Compound	Symmetry	System	Method	Valence band maximum below the vacuum level [eV]
B1 Ba1 F1 O3 Zn1	P-6, #174	(11-22) surface, O termination above O and BaZnBF, from the bulk band edges	r2SCAN meta-GGA	6.0
Li3LaAs2	P-3m1	(01-11) surface, ending in half a plane of Li over Li and As, from the bulk band edges	HSE06 hybrid DFT	3.5
Au1 C2 K1	P4/mmm, #123	(110) surface, 14.9 Å thick layer	HSE12	5.8
Ag1 O8 V3	P2_1/m, #11	(001) surface, Ag termination above O, from the bulk band edges	r2SCAN meta-GGA	6.4